First-principles data

| formula | symmetry | method | result |
|---|---|---|---|
| tantalum niobium nitride TaNbN2 | C2/m | DFT (PBE) | volume of the conventional unit cell 173.9 Å³; number of atoms in the cell 16 |
| potassium iron sulfide KFe4S5 | C2/m | r2SCAN meta-GGA | unit cell volume 967.6 Å³; number of atoms in the cell 40 |
| MgGe2Br6 | P-3m1 | rVV10 | unit cell volume 261.1 Å³; number of formula units Z 1 |
| AlB2-type tantalum diboride | P6/mmm | HSE06 hybrid DFT | cell volume V (3 atoms) 27.18 Å³; volume per atom 9.060 Å³ |
| hafnium zirconium carbide HfZrC2 | P63/mmc | MACE-MPA-0 (machine-learned potential) | cell volume V 102.7 Å³; number of atoms in the cell 8; volume per atom 12.84 Å³ |
| YbIBr | P3m1 | r2SCAN+rVV10 | unit cell volume 105.4 Å³; number of atoms in the cell 3 |
| PuSb (plutonium antimonide) | P4/mmm | DFT (PBEsol) | unit cell volume 49.91 Å³; number of formula units Z 1 |
| Sc2GeO4 | R-3m | DFT (PBEsol) | unit-cell volume (hexagonal axes) 277.6 Å³; number of formula units Z 3 |
| rock salt lead monoselenide | - | MACE-MPA-0 (machine-learned potential) | volume of the unit cell 241.7 Å³; number of formula units Z 4 |
| rock-salt LaP | Fm-3m | DFT (PBEsol) | cell volume 213.4 Å³; number of atoms in the cell 8 |
| magnesium mercury telluride MgHg3Te4 | P-43m | r2SCAN meta-GGA | conventional cell volume 280.4 Å³; number of atoms in the cell 8 |
| Al3CuN2S2 | P-4m2 | HISS | unit cell volume (8 atoms) 110.8 Å³; volume per atom 13.85 Å³ |
| stannite copper manganese tin sulfide | - | HSE06 hybrid DFT | cell volume V 332.8 Å³; number of atoms in the cell 16 |
| indium gallium aluminum nitride In3GaAlN5 | Cm | PET-OMat-S+D3(BJ) (machine-learned potential) | unit-cell volume 273.0 Å³; number of atoms in the cell 20 |
| Tl4V2O7 | P-3m1 | HSE06 hybrid DFT | unit cell volume 246.0 Å³; number of atoms in the cell 13; volume per atom 18.92 Å³ |
| yttrium scandium nitride YSc2N3 | Cmcm | DFT (PBEsol) | cell volume V (Z = 4) 295.6 Å³; volume per atom 12.32 Å³ |
| MnSe2 (manganese diselenide) | Pa-3 | DFT-LDA | cell volume V 190.6 Å³; number of formula units Z 4; volume per atom 15.88 Å³ |
| barium copper germanide BaCu2Ge | C2/m | HISS | cell volume V 179.0 Å³; number of atoms in the cell 8; volume per atom 22.38 Å³ |
| Sc6Lu2SbAs7 | Imm2 | PET-MAD-S 1.6 (machine-learned potential) | unit cell volume 692.7 Å³; number of formula units Z 2 |
| C17H11Br2NO2 | P-1 | r2SCAN+rVV10 | cell volume (Z = 2) 708.2 Å³ |
| AlB2-type VB2 | P6/mmm | PET-OMat (a learned potential that was trained on PBE), at its own relaxed structure and not DFT's | conventional cell volume 23.58 Å³; number of atoms in the cell 3 |
| Ca2O(OH)2 | P-3m1 | r2SCAN+rVV10 | volume of the unit cell (Z = 1) 82.04 Å³ |
| intermetallic LaNi4Al | Cmmm | HSE06 hybrid DFT | cell volume 175.6 Å³; number of formula units Z 2; volume per atom 14.63 Å³ |
| Sc5As4Se | I4/m | HISS | unit-cell volume (Z = 2) 406.1 Å³ |
| hafnium rhodium germanide HfRhGe | Pnma | r2SCAN+rVV10 | unit cell volume (12 atoms) 194.3 Å³ |
| wurtzite InSb | P63mc | r2SCAN+rVV10 | volume of the conventional unit cell 138.7 Å³; number of atoms in the cell 4; volume per atom 34.67 Å³ |
| K3V4O10(BO3) | P3 | HSEsol | unit-cell volume (Z = 1) 306.8 Å³ |
| WAs14O24 | P1 | r2SCANh | cell volume (39 atoms) 669.2 Å³ |
| β-MoB | Cmcm | r2SCAN meta-GGA | unit cell volume 82.40 Å³; number of atoms in the cell 8; volume per atom 10.30 Å³ |
| titanium zinc indium carbide Ti4ZnInC2 | P-6m2 | optB88-vdW | unit cell volume (Z = 1) 116.3 Å³ |
| tetragonal BiOBr | P4/nmm | DFT-LDA | unit cell volume 118.6 Å³; number of atoms in the cell 6 |
| BaMgAl2 | C2/m | HSE06 hybrid DFT | cell volume (Z = 2) 237.9 Å³ |